HfCuGeSi (P4/nmm, no. 129) by PBEsol => intrinsic resistivity at 300 K 19.0 μΩ-cm
K2Mg2AsP (P4mm, no. 99), K vacancy, site 1a at 0 0 0 by r2SCAN+rVV10 with HSE06 band edges => (0/−) thermodynamic transition level above the valence band edge 0.15 eV, (0/−) thermodynamic transition level below the conduction band edge 2.12 eV